At the MACE-MPA-0+D3(BJ) (machine-learned potential) level, Ag2Se (space group P212121) shows a unit cell volume (12 atoms) of 233.7 Å³.
According to DFT (r2SCAN), Sc4Cu3Ag (space group P4/mmm) has a conventional cell volume of 141.5 Å³ and a number of formula units Z of 1.
At the PET-OMAD-S (machine-learned potential) level, Mg3ZnW4N8 (space group C2/m, No. 12) shows a unit cell volume of 309.8 Å³ and a number of formula units Z of 2.
At the r2SCAN+U+rVV10 level, Be2MnO3 (space group Cc) shows a volume of the unit cell of 207.1 Å³, a number of formula units Z of 4 and a volume per atom of 8.630 Å³.
At the PET-MAD-S 1.6 (machine-learned potential) level, ordered Mg0.75Zn0.25O (space group Pm-3m, No. 221) shows a volume of the conventional unit cell of 75.11 Å³, a number of atoms in the cell of 8 and a volume per atom of 9.389 Å³.
At the DFT (PBEsol) level, YMnFeAl2C (space group Pmmm, No. 47) shows a volume of the unit cell of 81.30 Å³ and a number of formula units Z of 1.
According to PET-OMAD-S (machine-learned potential), Ag2SiO3 (silver metasilicate) (space group Cmcm, No. 63) has a cell volume V of 340.7 Å³ and a number of atoms in the cell of 24.
According to rev-vdW-DF2, BiCd2Cl7 (space group P2_1, No. 4) has a unit cell volume of 607.4 Å³, a number of formula units Z of 2 and a volume per atom of 30.37 Å³.
At the MACE-MPA-0 (machine-learned potential) level, Y4Te3Se4 (space group C2/m, No. 12) shows a cell volume V of 668.2 Å³ and a number of formula units Z of 2.
According to r2SCAN+rVV10, LuH2Br (space group R-3m, No. 166) has a unit cell volume (hexagonal axes) of 349.2 Å³ and a number of atoms in the cell of 24.
According to DFT (r2SCAN), NbMo4Pt2Cu (space group P-4m2, No. 115) has a cell volume V of 122.9 Å³ and a number of formula units Z of 1.
At the vdW-DF3-opt1 level, PdPtAg2 (space group F222) shows a volume of the unit cell (Z = 4) of 253.8 Å³ and a volume per atom of 15.86 Å³.
At the DFT (r2SCAN) level, Ti3VMoC5 (space group Cm, No. 8) shows a cell volume (20 atoms) of 197.5 Å³.
At the DFT (PBEsol) level, ZrWN2 (space group P-6, No. 174) shows a cell volume V of 138.3 Å³ and a number of formula units Z of 3.
According to DFT (PBEsol), KInO2 (space group P6_3/mmc, No. 194) has a unit cell volume (Z = 2) of 114.9 Å³.
According to MACE-MPA-0 (machine-learned potential), KZn4BiO3 (space group P-6m2, No. 187) has a conventional cell volume (9 atoms) of 173.8 Å³.
At the DFT (PBE) level, PbSi4CGe4 (space group Imm2, No. 44) shows a cell volume (20 atoms) of 424.0 Å³.
According to HSEsol, monoclinic potassium hexabromotellurate(IV) has a volume of the unit cell (18 atoms) of 610.9 Å³ and a volume per atom of 33.94 Å³.
According to DFT (r2SCAN), YMnGa6 (space group P4/mmm, No. 123) has a cell volume V of 144.4 Å³ and a number of formula units Z of 1.
According to r2SCAN-L, TaSi (space group Pnma, No. 62) has a unit cell volume (Z = 4) of 121.9 Å³.
According to DFT (LDA), rock-salt TiC (space group Fm-3m) has a cell volume V of 77.55 Å³ and a number of atoms in the cell of 8.
According to optB88-vdW, Zr6C2PN (space group R3) has a conventional cell volume (hexagonal axes) of 494.2 Å³ and a number of atoms in the cell of 30.
At the DFT (r2SCAN) level, L12 ScIr3 (space group Pm-3m) shows a cell volume V (4 atoms) of 60.54 Å³.
At the DFT (PBEsol) level, GaN4 (space group P-1, No. 2) (remark: doubtful: two programs disagree under PBEsol) shows a cell volume (Z = 1) of 65.29 Å³.
At the DFT (PBEsol) level, Mg2SiO4 (dimagnesium silicate) (space group Fd-3m, No. 227) shows a volume of the unit cell of 526.9 Å³ and a number of atoms in the cell of 56.
According to DFT (r2SCAN), Ba5AgSb3 (space group P63/mcm) has a cell volume V (Z = 2) of 715.3 Å³ and a volume per atom of 39.74 Å³.
According to PBE+U, Rb2KFeO3 (space group C2/m, No. 12) has a volume of the unit cell (28 atoms) of 575.4 Å³.
At the DFT (r2SCAN) level, MnCo5Al4 (space group P4/mmm, No. 123) shows a unit cell volume of 114.3 Å³ and a number of formula units Z of 1.
According to SevenNet-0 (machine-learned potential), PbFe2SnO6 (space group P4/mmm, No. 123) has a cell volume of 119.1 Å³ and a number of atoms in the cell of 10.
According to vdW-DF-C09, SbH4I (space group P4/nmm, No. 129) has a unit cell volume of 197.6 Å³, a number of formula units Z of 2 and a volume per atom of 16.47 Å³.
According to DFT (PBEsol), Ru2NiAl3 (space group Cmmm, No. 65) has a cell volume V (Z = 2) of 152.7 Å³ and a volume per atom of 12.72 Å³.
At the DFT (PBE) level, CsGeI2Br (space group C2) shows a volume of the conventional unit cell (Z = 4) of 814.7 Å³.